Calculated properties

r2SCAN gives Sc₂Rh₃In in P3̄m1, trigonal a compression modulus of 160 GPa.
PBEsol predicts that Nb₄Zn₃ in P6/mmm, hexagonal has a compression modulus of 172 GPa.